Calculated properties

## Bi2S2Se in R-3m
DFT (LDA) results
remark: doubtful
hole mass (harmonic mean over directions): 0.600 m_e

## triclinic AlCo2LaO5 in No. 1
r2SCAN+U results
calculated band gap: 2.28 eV

## orthorhombic Al23KO34 in No. 38
hybrid DFT (HSE06) results
calculated band gap: 3.19 eV

## hexagonal AlMnY3S7 in No. 173
DFT (r2SCAN) results
mean electron mass: 2.20 electron masses